{"compound": "Ti3Ta4Nb4 intermetallic", "space_group": "C2/m", "method": "r2SCAN", "Fermi-level DOS including spin-orbit effects [per eV per atom]": 1.45, "E_coh with spin-orbit coupling [eV atom⁻¹]": 6.29}
{"compound": "La3YAu4 intermetallic", "space_group": "P4/mmm", "method": "r2SCAN", "Fermi-level DOS including spin-orbit effects [per eV per atom]": 0.68}
{"compound": "ThV2Al20", "space_group": "Fd-3m", "method": "r2SCAN", "Fermi-level DOS including spin-orbit effects [per eV per atom]": 0.34}
{"compound": "Cu3Au3Zn", "space_group": "P63/m", "method": "r2SCAN", "Fermi-level DOS including spin-orbit effects [per eV per atom]": 0.27}
{"compound": "VFeCoIr intermetallic", "space_group": "Pmmm", "method": "r2SCAN", "Fermi-level DOS including spin-orbit effects [per eV per atom]": 0.73, "E_coh with spin-orbit coupling [eV atom⁻¹]": 5.31}
{"compound": "Sc2ZrIr2 intermetallic", "space_group": "P-3m1", "method": "r2SCAN", "Fermi-level DOS including spin-orbit effects [per eV per atom]": 0.56, "E_coh with spin-orbit coupling [eV atom⁻¹]": 6.18}
{"compound": "Pd8PtIn2 intermetallic", "space_group": "C2/m", "method": "r2SCAN", "Fermi-level DOS including spin-orbit effects [per eV per atom]": 0.63}
{"compound": "ZrTe4", "space_group": "P4/mcc", "method": "r2SCAN+rVV10", "Fermi-level DOS including spin-orbit effects [per eV per atom]": 0.27}